Computed values

Crystal  Symmetry  System  Method  Result  experiment
monoclinic LaSmSiO<sub>5</sub>  No. 12  -  r2SCAN  mass per unit volume 5.98 g/cc; energy relative to competing phases 111 meV atom⁻¹  LaSmSiO5 (P21/c): density = 6.1 g/cm³ (solid solution)
triclinic C<sub>4</sub>H<sub>10</sub>N<sub>16</sub>O<sub>8</sub>  No. 2  -  r2SCAN+rVV10  linear pressure coefficient of E<sub>g</sub> -105 meV/GPa; calculated band-gap deformation potential dE_g/d ln V 2.04 eV; calculated direct-gap volume deformation potential a<sub>V</sub> 2.04 eV; modulus of hydrostatic compression 19.4 GPa  -
cubic Fe<sub>2</sub>AlGe  No. 225  -  r2SCAN  shear modulus of elasticity 110 GPa; modulus of elasticity in tension 253 GPa; transverse contraction ratio 0.15; mass per unit volume 7.49 g/cc; modulus of hydrostatic compression 121 GPa; universal elastic anisotropy index 0.07  -
monoclinic ordered Sb<sub>2</sub>S<sub>0.5</sub>Te<sub>2.5</sub>  No. 6  arsenic-on-tellurium substitution (As<sub>Te</sub>) (site 2 of 5), 1 in every 20 substituted  r2SCAN+D3(BJ)  calculated widest band gap in the vicinity of the Fermi level 0.420 eV; calculated HOMO-LUMO gap 0.000 eV  -